Computed values

compound	symmetry	theory	remark	result	experiment
Y2CuScTe5	Cmc21	r²SCAN+rVV10 shifted to the HSE06 gap	-	refractive index na at 589 nm 3.77; refractive index along the b axis at 589 nm 4.04; refractive index nc at 589 nm 4.23	-
C20H14Cl2N2	P-1	r²SCAN+rVV10 shifted to the HSE06 gap	-	RI at 589 nm (vibration direction 56° from a) 1.77; n (λ = 589 nm, E at 49° to c) 1.92; n (λ = 589 nm, E at 45° to c) 1.95	-
RbFe2AuCl8	P-1	r²SCAN+U+rVV10 shifted to the HSE06 gap	-	n (λ = 589 nm, E at 25° to c) 1.89; RI at 589 nm (vibration direction 53° from a) 1.95; RI at 589 nm (vibration direction 47° from a) 1.99	-
CaB3O4(OH)3·H2O	P21	r²SCAN shifted to the HSE06 gap	-	refractive index along the b axis at 589 nm 1.59; RI at 589 nm (vibration direction 29° from a) 1.59; n (λ = 589 nm, E at 49° to c) 1.61	Ca2B6O11(H2O)5 (colemanite, P21/c): refractive index 1.592 (at 589 nm)
Tl3B3Se10	P-1	r²SCAN shifted to the HSE06 gap	-	RI at 589 nm (vibration direction 49° from b) 2.84; RI at 589 nm (vibration direction 27° from a) 2.87; n (λ = 589 nm, E at 42° to c) 3.22	-
YO	P-3m1	r²SCAN+rVV10 shifted to the HSE06 gap	-	real part of the refractive index at 589 nm with the electric field perpendicular to c 2.67; refractive index nc at 589 nm 2.84	-
AlGePo	R-3m	r²SCAN+rVV10 shifted to the HSE06 gap	-	real part of the refractive index at 589 nm with the electric field perpendicular to c 3.69; refractive index nc at 589 nm 3.55	-
RbUO3Cl	P21/m	r²SCAN shifted to the HSE06 gap	-	index of refraction at 589 nm almost perpendicular to the ab-plane 1.81; RI at 589 nm (vibration direction 6° from a) 1.85; refractive index along the b axis at 589 nm 1.92	-
AgCu2TaS4	P-42m	r²SCAN shifted to the HSE06 gap	-	real part of the refractive index at 589 nm with the electric field perpendicular to c 2.58; refractive index nc at 589 nm 2.45	-
Ca3Sb2Te2S4	R-3m	r²SCAN shifted to the HSE06 gap + SOC	-	real part of the refractive index at 589 nm with the electric field perpendicular to c 4.26; refractive index nc at 589 nm 3.61	-
LiSrScCl6	P-31c	r²SCAN+rVV10 shifted to the HSE06 gap	-	real part of the refractive index at 589 nm with the electric field perpendicular to c 1.77; refractive index nc at 589 nm 1.76	-
Ag3Cd2RuO6	C2/m	r²SCAN shifted to the HSE06 gap	-	refractive index na at 589 nm 2.89; refractive index along the b axis at 589 nm 3.03; RI (λ = 589 nm, ⊥ ab plane) 3.37	-
Zn2GaPN4	I-4	r²SCAN shifted to the HSE06 gap	-	real part of the refractive index at 589 nm with the electric field perpendicular to c 2.22; refractive index nc at 589 nm 2.21	-
SrCaSb	I4/mmm	r²SCAN+rVV10 shifted to the HSE06 gap	-	real part of the refractive index at 589 nm with the electric field perpendicular to c 2.95; refractive index nc at 589 nm 2.06	-
Dy3CuGeSe7	P63	r²SCAN shifted to the HSE06 gap	-	real part of the refractive index at 589 nm with the electric field perpendicular to c 3.15; refractive index nc at 589 nm 3.06	-
RbK2YV2O8	P-3m1	r²SCAN shifted to the HSE06 gap	-	real part of the refractive index at 589 nm with the electric field perpendicular to c 1.83; refractive index nc at 589 nm 1.91	-
RbAuS	Cmcm	r²SCAN+rVV10 shifted to the HSE06 gap	-	refractive index na at 589 nm 2.01; refractive index along the b axis at 589 nm 2.30; refractive index nc at 589 nm 2.46	-
Fe3Se4S2	Pm	r²SCAN shifted to the HSE06 gap	-	refractive index along the b axis at 589 nm 4.62; n (λ = 589 nm, E at 39° to c) 5.12; RI at 589 nm (vibration direction 30° from a) 5.88	-
PbAc2Br2	R-3m	r²SCAN shifted to the HSE06 gap + SOC	-	real part of the refractive index at 589 nm with the electric field perpendicular to c 2.23; refractive index nc at 589 nm 3.26	-
V4O9	C2/m	r²SCAN+U shifted to the HSE06 gap	-	refractive index along the b axis at 589 nm 2.26; n (λ = 589 nm, E at 14° to c) 2.27; RI at 589 nm (vibration direction 14° from a) 2.32	-
MgNiSnO4	Imma	r²SCAN+U shifted to the HSE06 gap	-	refractive index na at 589 nm 1.88; refractive index along the b axis at 589 nm 1.91; refractive index nc at 589 nm 1.91	-
Ta7Ag	Im-3m	r²SCAN	doubtful: two programs disagree under PBEsol	RI at 589 nm 2.797; 589 nm extinction coefficient 3.812; 193 nm extinction coefficient 2.726	-
CmSCl	P21/c	r²SCAN+rVV10 shifted to the HSE06 gap	-	refractive index at 589 nm normal to the bc plane 2.19; refractive index nc at 589 nm 2.34; refractive index along the b axis at 589 nm 2.36	-
Rb2ZrCl4F2	C2/m	r²SCAN+rVV10 shifted to the HSE06 gap	-	n (λ = 589 nm, E at 49° to c) 1.65; RI at 589 nm (vibration direction 38° from a) 1.75; refractive index along the b axis at 589 nm 1.76	-